Calculated properties

r2SCAN meta-GGA run on Zr6C5 (C2/m) finished: total spin moment = 0.00 μB per formula unit
HSEsol run on CuMgO2 (P-4m2) (remark: another spin order may be lower) finished: magnetic moment = 1.00 μB per formula unit